tetragonal Zr$_4$PtCu (No. 123); HISS; unit cell volume: 118.8 Å³; number of formula units Z: 1
rhombohedral Ba$_3$LaY$_3$O$_9$ (No. 146); DFT-HSE06; unit cell volume (hexagonal axes, 48 atoms): 846.4 Å³
cubic Hf$_2$CrMn (No. 225); SCAN; unit cell volume: 260.1 Å³; number of formula units Z: 4; volume per atom: 16.26 Å³
orthorhombic BaTcN$_3$ (No. 63); DFT-r2SCAN; unit cell volume: 324.7 Å³; number of atoms in the cell: 20
orthorhombic ZrTi$_3$Se$_8$ (No. 21); DFT-r2SCAN; unit cell volume: 577.5 Å³; number of formula units Z: 2
half-Heusler TiCoAs (F-43m); DFT (LDA); unit cell volume (12 atoms): 165.8 Å³
hexagonal Y$_2$AlN$_3$ (No. 186); SevenNet-0 (machine-learned potential); unit cell volume (12 atoms): 193.1 Å³
monoclinic Cu$_2$Ga$_4$P$_2$SeS$_3$ (No. 5); PET-OMAD-S (machine-learned potential); unit cell volume: 465.2 Å³; number of formula units Z: 2
hexagonal YHCl$_2$ (No. 194); r2SCAN+D3(BJ); unit cell volume (Z = 2): 156.4 Å³
triclinic Ag$_3$Pd$_3$RhO$_8$ (No. 2); DFT-r2SCAN; unit cell volume: 208.8 Å³; number of atoms in the cell: 15; volume per atom: 13.92 Å³
tetragonal LaNi$_2$P$_2$ (No. 139); AM05; unit cell volume: 148.1 Å³; number of atoms in the cell: 10
trigonal GeReS$_2$Se$_2$ (No. 156); rev-vdW-DF2; unit cell volume: 121.3 Å³; number of atoms in the cell: 6
trigonal LiCaAlF$_6$ (No. 163); DFT-PBE; unit cell volume: 217.8 Å³; number of formula units Z: 2; volume per atom: 12.10 Å³
trigonal CaAl$_2$Si$_2$ (No. 164); DFT-PBEsol; unit cell volume (Z = 1): 103.2 Å³
rhombohedral YInS$_2$ (No. 166); DFT-r2SCAN; unit cell volume (hexagonal axes): 309.0 Å³; number of atoms in the cell: 12
orthorhombic In$_3$PAs$_2$ (No. 21); GFN1-xTB (tight binding); unit cell volume: 660.5 Å³; number of atoms in the cell: 24; volume per atom: 27.52 Å³
hexagonal La$_2$PtZnSi$_2$ (No. 187); DFT-PBEsol; unit cell volume: 130.9 Å³; number of atoms in the cell: 6; volume per atom: 21.82 Å³
rhombohedral Ba$_4$N$_2$HCl (No. 166); DFT-HSE06; unit cell volume (hexagonal axes, Z = 3): 619.6 Å³
orthorhombic SrTc$_2$Ge$_2$ (No. 74); DFT-r2SCAN; unit cell volume (20 atoms): 396.8 Å³
hexagonal VTi$_2$C$_2$ (No. 194); DFT-PBEsol; unit cell volume (Z = 2): 114.3 Å³
tetragonal Cd$_2$ZnTe$_3$ (No. 119); PW91; unit cell volume: 414.7 Å³; number of formula units Z: 2
ZrTi3O8 (Cm); SevenNet-l3i5 (machine-learned potential); unit cell volume: 312.6 Å³; number of atoms in the cell: 24; volume per atom: 13.02 Å³
cubic Nb$_2$CrRu (No. 225); DFT-PBEsol; unit cell volume (Z = 4): 238.4 Å³
rhombohedral KRhS$_2$ (No. 166); PET-OMat-S (machine-learned potential); unit cell volume (hexagonal axes, Z = 3): 287.8 Å³
HfZr2S5Se (P3m1); DFT (LDA); unit cell volume (9 atoms): 191.4 Å³
tetragonal Au$_4$In$_3$Sb (No. 139); DFT-PBEsol; unit cell volume: 357.8 Å³; number of atoms in the cell: 16
FeNi (R-3m); EAM (force field); unit cell volume (hexagonal axes, 6 atoms): 67.43 Å³
trigonal HfCu$_2$As$_2$ (No. 164); DFT-r2SCAN; unit cell volume: 84.65 Å³; number of atoms in the cell: 5
cubic Sc$_3$BeBi (No. 221); r2SCAN+rVV10; unit cell volume: 111.1 Å³; number of formula units Z: 1
W3Mo2C5 (P-6m2); optB86b-vdW; unit cell volume: 104.3 Å³; number of formula units Z: 1
Hf3V2N5 (R-3m); MACE-MPA-0 (machine-learned potential); unit cell volume (hexagonal axes): 315.8 Å³; number of formula units Z: 3; volume per atom: 10.53 Å³
B20 RuGe; PET-OMat-S (machine-learned potential); unit cell volume (Z = 4): 117.0 Å³